First-principles data

With r²SCAN+SOC, we obtain for Ba2PdCu3Ga4 in P-4m2, No. 115 a volume of the conventional unit cell of 211.4 Å³ and a number of formula units Z of 1.
With r²SCAN+rVV10, we obtain for Ba2GeAs2 in P2_1/c, No. 14 a volume of the conventional unit cell of 623.8 Å³, a number of atoms in the cell of 20 and a volume per atom of 31.19 Å³.
Calculations on RbPt6Cd6 in Immm, No. 71 with r²SCAN yield a volume of the conventional unit cell (26 atoms) of 501.5 Å³.
With HSE06, we obtain for ordered Ge0.7Si0.3 in R3m, No. 160 a volume of the conventional unit cell (hexagonal axes) of 660.1 Å³ and a number of atoms in the cell of 30.
Calculations on rocksalt MnO with LDA (remark: not the ground state) yield a volume of the conventional unit cell (Z = 4) of 78.07 Å³ and a volume per atom of 9.759 Å³.
With PBE, we obtain for KCl a volume of the conventional unit cell of 259.4 Å³ and a number of formula units Z of 4.
With PBE, we obtain for CrF3 in R-3c, No. 167 a volume of the conventional unit cell (hexagonal axes, 24 atoms) of 277.9 Å³.
With r²SCAN, we obtain for Ni6GaP2 in P-62m a volume of the conventional unit cell (9 atoms) of 100.9 Å³.
Calculations on La2Cu4Zn3Hg in C222 with r²SCAN yield a volume of the conventional unit cell of 376.6 Å³ and a number of atoms in the cell of 20.
Calculations on TiWRuAg in P4mm with r²SCAN+SOC yield a volume of the conventional unit cell of 63.57 Å³ and a number of atoms in the cell of 4.
Calculations on Mo3W in Fm-3m with r²SCAN yield a volume of the conventional unit cell (16 atoms) of 251.3 Å³ and a volume per atom of 15.71 Å³.
Calculations on La2MgFeO6 in C2/m, No. 12 with r²SCAN+U yield a volume of the conventional unit cell (Z = 2) of 239.4 Å³.
Calculations on Ta3TiMn8Ga4 in Pm-3m with PBEsol yield a volume of the conventional unit cell of 207.4 Å³ and a number of formula units Z of 1.
Calculations on Sr3Ag7In2 in R-3m, No. 166 with r²SCAN yield a volume of the conventional unit cell (hexagonal axes, Z = 3) of 853.9 Å³.
Calculations on Mg2SiSn in I4/mmm, No. 139 with HSE06 yield a volume of the conventional unit cell of 163.5 Å³ and a number of formula units Z of 2.
Calculations on Pb3GeO8 in Immm with PET-OMAD-S (machine-learned potential) yield a volume of the conventional unit cell of 312.1 Å³ and a number of atoms in the cell of 24.
Calculations on MgRhF6 in P-3, No. 147 with SevenNet-0 (machine-learned potential) yield a volume of the conventional unit cell (24 atoms) of 332.0 Å³.
With HSE06, we obtain for Ca4Ag3Bi in R-3m, No. 166 a volume of the conventional unit cell (hexagonal axes) of 660.3 Å³, a number of formula units Z of 3 and a volume per atom of 27.51 Å³.
With OFR2, we obtain for MnIn in Pm-3m, No. 221 (remark: not the ground state) a volume of the conventional unit cell of 35.66 Å³, a number of atoms in the cell of 2 and a volume per atom of 17.83 Å³.
With r²SCAN-L, we obtain for SnGe2Si5 in P-42m, No. 111 a volume of the conventional unit cell of 178.9 Å³ and a number of formula units Z of 1.
Calculations on Ba11W4O23 in P1, No. 1 with HSE06 yield a volume of the conventional unit cell of 1308 Å³ and a number of formula units Z of 2.
With HISS, we obtain for VCu2 in Immm, No. 71 a volume of the conventional unit cell (Z = 2) of 72.10 Å³.
Calculations on CuNb2Sb3 in P-4m2, No. 115 with r²SCAN yield a volume of the conventional unit cell (6 atoms) of 119.0 Å³.
Calculations on monoclinic NiP2 with r²SCAN-L yield a volume of the conventional unit cell (Z = 4) of 178.8 Å³.
Calculations on ZnSnN2 in Pm, No. 6 with PBE yield a volume of the conventional unit cell (16 atoms) of 225.2 Å³.
With HSE06, we obtain for Hg2CuSbS4 in I-42m, No. 121 a volume of the conventional unit cell (16 atoms) of 397.9 Å³ and a volume per atom of 24.87 Å³.
Calculations on NiAl3V4O16 in P-1, No. 2 with r²SCAN+U yield a volume of the conventional unit cell (24 atoms) of 260.6 Å³.
Calculations on Li2SiTeO6 in R3, No. 146 with SevenNet-0 (machine-learned potential) yield a volume of the conventional unit cell (hexagonal axes) of 306.4 Å³, a number of formula units Z of 3 and a volume per atom of 10.21 Å³.
With PBEsol, we obtain for Hf5ScMn2Ru4 in I4/mmm, No. 139 a volume of the conventional unit cell (24 atoms) of 382.3 Å³.
Calculations on Ag2PuBr6 in P2_1/c, No. 14 with r²SCAN+rVV10 yield a volume of the conventional unit cell (Z = 2) of 516.1 Å³.
Calculations on (NH4)2HgCl4·H2O in Pbam, No. 55 with r²SCAN+rVV10 yield a volume of the conventional unit cell of 876.2 Å³ and a number of atoms in the cell of 72.
Calculations on AgAsSe2 in P4/mmm, No. 123 with PBE yield a volume of the conventional unit cell of 85.51 Å³ and a number of atoms in the cell of 4.